Calculated properties

r2SCAN+rVV10 with HSE06 band edges predicts that the point defect Mg_Al in monoclinic Sr₂AlGeP (P2₁/m) has a charge-state transition level (0/1-) referenced to the VBM of 0.01 eV and a charge-state transition level (0/1-) under the CBM of 0.68 eV. r2SCAN gives rhombohedral La₂Rh₇ (R3̄m) a dNN(Rh–Rh) of 2.62 Å and a nearest-neighbour La–Rh distance of 3.04 Å. r2SCAN predicts that Pd6GaAl2 (P42/mnm) has an interband part of Im ε(ω) at a photon energy of 3 eV of 8.8 and an interband part of Im ε(ω) at a photon energy of 5 eV of 5.4. MEAM (force field) gives orthorhombic TiNi₅ (Cmmm) (+1.5% biaxial strain in (001), no Poisson relaxation) a strain energy of 6.024 meV per atom and a half-trace of the in-plane stress tensor (compression negative) of 5.330 GPa. r2SCAN gives orthorhombic CaPt₂Au₁₀ (Fmmm) a nearest-neighbour Pt–Au distance of 2.72 Å, a dNN(Au–Au) of 2.74 Å and a nearest-neighbour Ca–Au distance of 3.12 Å. r2SCAN gives orthorhombic SrCaGa (Pnma) an E_form of -0.4 eV/atom. HSE06+BSE predicts that triclinic PdPtSe₂O₆ (P1̄) has an energy of the lowest optically active exciton of 2.346 eV. r2SCAN predicts that tetragonal SrYRu₂Si₂ (P4mm) has a shear modulus of 42.0 GPa, a modulus of elasticity of 101 GPa, a Poisson's ratio (μ) of 0.20, a ρ of 5.60 g/cc, a bulk modulus of 34.8 GPa and a universal elastic anisotropy index of 4.2. HSE12 gives TaCo4Al3 (I4/mmm) a calculated band gap of 0.0 eV. LAK predicts that orthorhombic ordered Sn₀.₂₅Si₀.₇₅ (Cmcm) (biaxially strained by -2% in the (001) plane) has a near-Fermi-level density of states (DOS, window half-width ≈ 0.2 eV) of 0.056 states/eV per atom. r2SCAN+rVV10 predicts that monoclinic Sr₂PdBi₂ (C2/m) has a CIE 1976 lightness of 69, a CIELAB a* (+ red, − green) of -5, a colour coordinate b* of 2 and a CIE 1976 a,b chroma of 6. r2SCAN gives tetragonal ScMgRu₄Ga₂ (P4/mmm) a main component Vzz of the EFG tensor at Sc of -0.51 ×10²¹ V/m², a scandium electric field gradient (EFG) asymmetry parameter of 0.00, an absolute value of the nuclear quadrupole coupling constant of scandium of 2.72 MHz, a maximum scandium nuclear quadrupole resonance (NQR) frequency of 0.582 MHz, a main component Vzz of the EFG tensor at Mg of 0.45 ×10²¹ V/m² and a magnesium electric field gradient (EFG) asymmetry parameter of 0.00. r2SCAN+rVV10 predicts that Im3̄m Ta (111) on a P6₃/mcm Y₅Si₃ (0001) substrate has an ideal work of separation of 3.53 J/m2, a closest atomic contact across the interface of 2.60 Å and a CPD of 0.25 eV. HSE06 predicts that CuTi2O2(PO4)2 (P21/c) has a calculated band gap of 4.0 eV. PET-OMat-S (machine-learned potential) gives trigonal ZrRuSb (P31m) a Hill shear modulus of 54.55 GPa, a VRH-averaged elastic modulus E of 144.4 GPa, an isotropic Poisson ratio (VRH) of 0.324, a longitudinal wave velocity of the polycrystalline aggregate of 4.826 km s⁻¹, a S-wave velocity of the polycrystalline material of 2.464 km s⁻¹ and a Debye temperature derived from elastic moduli of 306.2 K. r2SCAN gives monoclinic In₁₂Ga₂Sn₅ (C2/m) a ρλ product along the least favorable axis of 20.9 ×10⁻¹⁶ Ω m². r2SCAN+U+rVV10 predicts that triclinic RbCu₂HfCl₈ (P1̄) has an abs(m_spin) on Cu (SOC) of 0.32 μB. r2SCAN predicts that trigonal thallium nitrite (P3₁21) has a nearest-neighbour N–O distance of 1.25 Å and a nearest-neighbour Tl–O distance of 2.86 Å. r2SCAN predicts that trigonal LaAlSi₂ (P3̄m1) has a plasma frequency ωp of 3.8 eV, a ⟨v_F²⟩^(1/2) of 0.65 ×10⁶ m/s, an electronic density of states N(EF) for both spin directions of 0.28 per eV per atom, a λ of 0.39, a λtr of 0.39 and a median phonon energy weighted by α_tr²F(ω)/ω of 23 meV. HSE06 predicts that a rhombohedral BaPtAl₂(112̄0) slab (R3m) (10.9 Å thick film) has a calculated band gap of 0.0 eV. r2SCAN gives cubic palladium diarsenide (Pa3̄) a temperature coefficient of resistivity at 300 K of 0.37 % per K, an electrical resistivity at 77 K of 3.5 uOhm cm, a 8 nm wire resistivity at 300 K along the best of three axes of 110 uOhm cm, a current-weighted electron mean free path at 300 K of 37 nm, a Drude relaxation time at 300 K of 51 fs and an electron thermal conductivity ke at 300 K (WF law) of 29 W/(m K). r2SCAN shifted to the HSE06 gap gives monoclinic K₂RuF₅ (C2/m) a refractive index n (λ → ∞) of 1.55, a high-frequency relative permittivity of 2.39, an index of refraction n for 589 nm light of 1.57, a long-wavelength Δn of 0.019, an optical anisotropy Δn (589 nm) of 0.019 and a direct absorption onset at α = 1 μm⁻¹ of 3.21 eV. r2SCAN gives NaLiZn3O4 (Cm) a bulk modulus B0 of 95 GPa. r2SCAN+rVV10 gives tetragonal Ca₄Sb₂Te (I4̄2d) a bulk modulus B0 of 42 GPa. r2SCAN+rVV10 predicts that La5YSe6 (C2/m) has a La-5d N(EF) per eV per La atom of 0.90, a La-4f N(EF) per eV per La atom of 0.23, an Y-4d N(EF) per eV per Y atom of 0.82 and a Se-4p N(EF) per eV per Se atom of 0.072. r2SCAN gives tetragonal CaCu₂Ga₂ (I4/mmm) a shear modulus of 33.4 GPa, a modulus of elasticity of 87.7 GPa, a Poisson's ratio (μ) of 0.31, a ρ of 5.83 g/cc, a bulk modulus of 77.9 GPa and a universal elastic anisotropy index of 0.54. PET-OMat-S (machine-learned potential) predicts that the point defect Ta_W (site 1 of 2) in triclinic NbW₂MoS₈ (P1) (1 in every 6 substituted) (remark: doubtful: it includes the strain energy of another functional's geometry) has a substitution energy of -0.7 eV. r2SCAN predicts that orthorhombic ordered Rb₀.₇₅Li₀.₂₅Ge₀.₅Si₀.₅ (Pnma) has a calculated band gap of 1.7 eV. r2SCAN predicts that a rhombohedral ScVO₃(0001) slab (R3̄) (9.3 Å thick film) has a mean distance to the closest neighbouring atom of 1.970 Å, a vertical distance between the film's topmost and bottommost nuclei of 6.956 Å and a shortest interatomic distance of 1.858 Å. r2SCAN predicts that rhombohedral SrAuAl₄Ge₂ (R3̄m) has a reflectance at a wavelength of 450 nm of 46 %, a reflectance at a wavelength of 550 nm of 43 %, a reflectance at a wavelength of 633 nm of 39 % and a reflectance at a wavelength of 650 nm of 38 %. r2SCAN gives Prussian blue analogue CsMnCr(CN)₆ a C 2p orbital occupancy per atom of 2.5, an occupied C 2p band centre relative to the VBM of -4.36 eV, a N 2p orbital occupancy per atom of 3.7 and an occupied N 2p band centre relative to the VBM of -4.52 eV. r2SCAN predicts that orthorhombic Sr₂Ir₂Al (Immm) has a shear modulus of 38.0 GPa, a modulus of elasticity of 99.1 GPa, a Poisson's ratio (μ) of 0.31, a ρ of 8.57 g/cc, a bulk modulus of 81.6 GPa and a universal elastic anisotropy index of 0.45.